First-principles data

Crystal; Symmetry; Method; Remark; Net magnetic moment [μB/formula unit]
Bi₆MgO₁₂; R3̄, rhombohedral; r2SCAN; the magnetic order is undecided; 3.99
CaRhIn; Pnma, orthorhombic; r2SCAN+rVV10; -; 0.00
delta-Gd₂Si₂O₇; Pnma, orthorhombic; r2SCAN; the magnetic order is undecided; 0.00
Cr5Ru3; Cmmm; PBEsol+SOC; -; 0.07